DFT results

[DFT-r2SCAN] Ge1 S1 Se3 Sn1 Sr1 (No. 40): mass density = 4.65 g/cm3, energy above the convex hull of competing phases = 6 meV/atom, energy of cohesion = 3.76 eV atom⁻¹
[DFT-r2SCAN] Ba2 N1 O3 Ta1 (No. 71): mass density = 7.57 g/cm3, energy above the convex hull of competing phases = 42 meV/atom, energy of cohesion = 6.33 eV atom⁻¹
[DFT-r2SCAN] Ge1 Hf1 Pd1 (No. 62): mass density = 11.81 g/cm3, energy above the convex hull of competing phases = -128 meV/atom, energy of cohesion = 5.64 eV atom⁻¹, electronic DOS g(EF) = 0.05 per eV per atom
[r2SCAN+D4] SbSeI (Pnma): mass density = 5.58 g/cm3, energy above the convex hull of competing phases = -37 meV/atom; vs experiment: density = 5.88 g/cm³ (298 K, X-ray)
[r2SCAN+rVV10] antiperovskite Ca3SbN: mass density = 3.77 g/cm3, energy above the convex hull of competing phases = -136 meV/atom, energy of cohesion = 4.18 eV atom⁻¹
[DFT-r2SCAN] Li3 O4 Os1 (No. 139): mass density = 6.71 g/cm3, energy of cohesion = 4.74 eV atom⁻¹
[r2SCAN+rVV10] S1 Sb2 Te2 (No. 11): mass density = 5.54 g/cm3, energy above the convex hull of competing phases = 18 meV/atom, energy of cohesion = 2.91 eV atom⁻¹
[DFT-r2SCAN] YTOS (No. 139): mass density = 4.24 g/cm3, energy above the convex hull of competing phases = -34 meV/atom
[r2SCAN+U] chromium(III) oxide (No. 14): mass density = 5.25 g/cm3, energy above the convex hull of competing phases = 168 meV/atom; vs experiment: Cr2O3 (R-3c): density = 5.22 g/cm³ (296 K, bulk)
[DFT-r2SCAN] Bi5 Mn4 Sr1 (No. 194): mass density = 8.35 g/cm3, energy above the convex hull of competing phases = 53 meV/atom, energy of cohesion = 2.83 eV atom⁻¹, electronic DOS g(EF) = 0.20 per eV per atom
[DFT-r2SCAN] GeReO4 (P2/c): mass density = 9.04 g/cm3, energy above the convex hull of competing phases = 87 meV/atom, energy of cohesion = 5.44 eV atom⁻¹
[DFT-PBE] Br6 Lu1 Na3 (No. 14): mass density = 3.95 g/cm3, energy above the convex hull of competing phases = 16 meV/atom, energy of cohesion = 3.25 eV atom⁻¹